Calculated properties

[DSH] ordered NaSe0.5S0.5 in P6_3mc, +1.6% biaxial strain parallel to (10-10): theoretical band-gap energy = 2.47 eV
[HSE06] C7H7BF3KO in Pca21: theoretical band-gap energy = 4.99 eV
[HSE06] NiSeCl in Pmmn: theoretical band-gap energy = 0.00 eV
[HSE06+D3] C8H9NO in P-1: theoretical band-gap energy = 4.55 eV
[HSE06] L12 TiIr3 in Pm-3m, +2% biaxial strain in the (001) plane: theoretical band-gap energy = 0.00 eV
[PBEsol] In4BN4Sb in R3m, external pressure of 3 GPa: theoretical band-gap energy = 0.00 eV
[HSE06] Rb2PuO4 in I4/mmm: theoretical band-gap energy = 2.51 eV
[PBEsol+SOC] WCrPd4 in P4/mmm, on the lattice of WMoPd4: theoretical band-gap energy = 0.00 eV